First-principles data

MgZrPdCd (F-43m) was studied in WC, where its unit cell volume equals 294.8 Å³, its number of atoms in the cell equals 16 and its volume per atom equals 18.42 Å³.

Within PET-MAD-S 1.6+D3(BJ) (machine-learned potential), Bi2Sb2S3Te3 (R-3m) is found to have a unit-cell volume (hexagonal axes) of 881.1 Å³, a number of formula units Z of 3 and a volume per atom of 29.37 Å³.

Within r²SCAN, Cu6GaGe (Pmm2) is found to have a cell volume (Z = 1) of 98.00 Å³.

Within r²SCAN, lithium cobalt dioxide (P-1) is found to have a cell volume V of 159.4 Å³ and a number of formula units Z of 5.

SnPbScI7 (Cm) was studied in PET-OMAD-S (machine-learned potential), where its cell volume V (20 atoms) equals 756.3 Å³.

Na4IrSbO6 (C2) was studied in r²SCAN, where its unit cell volume equals 275.0 Å³, its number of atoms in the cell equals 24 and its volume per atom equals 11.46 Å³.

La4Ni8AgHgSb6 (I-42m) was studied in SevenNet-0 (machine-learned potential), where its volume of the unit cell equals 810.9 Å³, its number of formula units Z equals 2 and its volume per atom equals 20.27 Å³.

Mg2LaAg (F-43m) was studied in r²SCAN, where its unit cell volume (Z = 4) equals 392.7 Å³ and its volume per atom equals 24.54 Å³.

Within PET-MAD-S 1.6 (machine-learned potential), GaAlP2 (P3m1) is found to have a unit cell volume (4 atoms) of 81.72 Å³.

Within r2SCAN+rVV10, KTlI2 (R-3m) is found to have a cell volume V (hexagonal axes) of 512.3 Å³, a number of formula units Z of 3 and a volume per atom of 42.69 Å³.

Within r²SCAN, Li2O3 (Pn-3m) is found to have a volume of the conventional unit cell of 86.43 Å³ and a number of formula units Z of 2.

Within r²SCAN, γ-trigermanium tetranitride is found to have a cell volume (Z = 8) of 554.5 Å³.

Within r²SCAN, Zr2Ta4Ni6Al (R-3m) is found to have a cell volume V (hexagonal axes) of 561.2 Å³ and a number of atoms in the cell of 39.

Ti4Mn6AlGe (R-3m) was studied in r²SCAN, where its unit cell volume (hexagonal axes, 36 atoms) equals 521.6 Å³.

Within GGA-PBE, U9Ge2C8 (I4/mmm) is found to have a unit cell volume (Z = 2) of 603.8 Å³.

Within AM05, AgCuZnSiSe4 (I-4) is found to have a unit cell volume (Z = 2) of 357.2 Å³.

TaNbSi (Fmmm) was studied in LDA, where its conventional cell volume equals 373.8 Å³ and its number of formula units Z equals 8.

RbTaO3 (Amm2) was studied in SevenNet-l3i5 (machine-learned potential), where its cell volume V (Z = 2) equals 137.3 Å³.

Within r2SCAN+rVV10, RbK2As (Fm-3m) is found to have a conventional cell volume (Z = 4) of 525.3 Å³.

Within r²SCAN, CaPd2Au10 (Fmmm) is found to have a conventional cell volume of 972.4 Å³ and a number of formula units Z of 4.

Within r²SCAN, trigonal tetrasodium uranyl tricarbonate is found to have a conventional cell volume (Z = 4) of 962.2 Å³.

SrCaSn2O6 (Amm2) was studied in r²SCAN, where its unit cell volume equals 254.3 Å³ and its number of formula units Z equals 2.

Ta3Nb3As3Sb2P (C2) was studied in PET-MAD-S 1.6 (machine-learned potential), where its volume of the unit cell equals 443.1 Å³ and its number of atoms in the cell equals 24.

Cu4AgPd2In3Sn2 (Cm) was studied in PET-OMAD-S (machine-learned potential), where its unit cell volume equals 449.0 Å³ and its number of formula units Z equals 2.

Within PET-OMat-S (machine-learned potential), Cs2MgClI3 (Immm) is found to have a volume of the conventional unit cell of 605.5 Å³ and a number of atoms in the cell of 14.

tin(II) sulfate (C2) was studied in r2SCAN+rVV10, where its volume of the conventional unit cell (12 atoms) equals 173.0 Å³.

Ta5NbN6 (Pmm2) was studied in r²SCAN, where its cell volume V (12 atoms) equals 129.9 Å³.

Within r²SCAN, KTa3O8 (Cmcm) is found to have a unit-cell volume of 726.2 Å³, a number of atoms in the cell of 48 and a volume per atom of 15.13 Å³.

Within r2SCANh, magnesium dibromide (P-3m1) is found to have a unit cell volume (3 atoms) of 83.85 Å³ and a volume per atom of 27.95 Å³.

MgZn4S4Se (Imm2) was studied in r²SCAN, where its unit cell volume equals 415.7 Å³ and its number of atoms in the cell equals 20.

Within HISS, VTaO4 (P2/c) is found to have a volume of the unit cell (Z = 2) of 129.6 Å³.

Within LDA, PbMg2ZnTe4 (Pmm2) is found to have a unit cell volume (Z = 1) of 272.8 Å³.